DFT results

Compound  Symmetry  Functional  Result
LaBO3  Ama2  r2SCAN  cell volume V (20 atoms) 275.8 Å³
BaSe3  P-421m, No. 113  optB86b-vdW  cell volume V 222.1 Å³; number of formula units Z 2
Sr2Ti2Bi2OF2  I4/mmm, No. 139  r2SCAN+SOC  cell volume V (Z = 2) 364.3 Å³
Ba2PoO4  I4/mmm, No. 139  r2SCAN  cell volume V (Z = 2) 262.6 Å³